First-principles data

According to hybrid DFT (HSE06), BiCuO2 [P21/m] has an electron Fermi-surface complexity factor calculated with the HSE06 hybrid functional of 1, a HSE06 electron effective mass along the lightest direction of 0.36 m_e, a largest principal electron effective mass (HSE06) of 0.71 m_e, a minimum vertical separation between the two lowest conduction bands near the CBM (HSE06) of 1.44 eV, an assured N<sub>v</sub>*K* for electrons (HSE06) of 1 and an assured m*<sub>DOS</sub>,e (HSE06) of 0.50 m_e.
At the hybrid DFT (HSE06) level, AlGeSe [R-3m] shows an electron Fermi-surface complexity factor calculated with the HSE06 hybrid functional of 5.7, a HSE06 electron effective mass along the lightest direction of 0.47 m_e, a largest principal electron effective mass (HSE06) of 0.78 m_e, a minimum vertical separation between the two lowest conduction bands near the CBM (HSE06) of 0.22 eV, an assured N<sub>v</sub>*K* for electrons (HSE06) of 2.6 and an assured m*<sub>DOS</sub>,e (HSE06) of 0.83 m_e.
At the hybrid DFT (HSE06) level, CdSiSb<sub>2</sub> [I-42d] shows an electron Fermi-surface complexity factor calculated with the HSE06 hybrid functional of 0.9, a HSE06 electron effective mass along the lightest direction of 0.06 m_e, a largest principal electron effective mass (HSE06) of 0.07 m_e, a minimum vertical separation between the two lowest conduction bands near the CBM (HSE06) of 0.04 eV, an assured N<sub>v</sub>*K* for electrons (HSE06) of 0.9 and an assured m*<sub>DOS</sub>,e (HSE06) of 0.06 m_e.